Calculated properties

Within r2SCAN+U+rVV10, CrCl₃·6H₂O [C2/c] is found to have a Curie Weiss temperature of 0.12 K.

SrVSeO₆ [P-31c] was studied in r²SCAN, where its Curie Weiss temperature equals -110 K.

Within r²SCAN, CuP3O9 [Cc] is found to have a Curie Weiss temperature of 26 K.

Within r2SCAN+U, AcMnO₄ [I4₁/amd] is found to have a Curie Weiss temperature of -18 K.

PdTaF6 [I4/mmm] was studied in r²SCAN, where its Curie Weiss temperature equals -7.0 K.

Within r2SCAN+U, Pb₂VO(AsO₄)₂ [P2₁/c] is found to have a Curie Weiss temperature of 5.5 K.

Co2(TeO3)F2 [Pnma] was studied in r2SCAN+U, where its Curie Weiss temperature equals -39 K.

Ba₂VO₄ [P2₁/c] was studied in r2SCAN+U, where its Curie Weiss temperature equals 1.2 K.